Simulation summary

SevenNet-l3i5 (machine-learned potential) predicts that ZrNbAl (space group P63/mmc) has a lowest zone-center optical phonon frequency (negative if imaginary) of -39.76 cm⁻¹.
PET-MAD-S 1.6 (machine-learned potential) gives Zr2MoPd (space group P4/mmm) (on the lattice of Ta2MoPd) a lowest zone-center optical phonon frequency (negative if imaginary) of 121.9 cm⁻¹.
DFT-PBEsol gives MgTiCuZn (space group F-43m) a lowest zone-center optical phonon frequency (negative if imaginary) of 128.6 cm⁻¹.
DFT (r2SCAN) gives ordered Ga0.6Al0.4As0.2Sb0.8 (space group Imm2) (uniaxial strain ∥ [010]: -1.5%) a lowest zone-center optical phonon frequency (negative if imaginary) of 48.23 cm⁻¹.
DFT-PBEsol predicts that SrPdBr6 (space group R-3m) has a lowest zone-center optical phonon frequency (negative if imaginary) of -44.99 cm⁻¹.
DFT-PBEsol gives Na3Au2I (space group P4/mmm) a lowest zone-center optical phonon frequency (negative if imaginary) of 29.33 cm⁻¹.
DFT (r2SCAN) predicts that Cd2STe (space group I-42d) has a lowest zone-center optical phonon frequency (negative if imaginary) of 41.56 cm⁻¹.
GFN1-xTB (tight binding) predicts that PbSi3CGe3 (space group Pmm2) (+2.4% (100) biaxial strain) has a lowest zone-center optical phonon frequency (negative if imaginary) of 59.66 cm⁻¹.